DFT results

Calculations on C4H6AgN3O3S (space group P-1) with r2SCAN + SOC yield an electronic band gap at the r2SCAN+SOC level of 2.89 eV.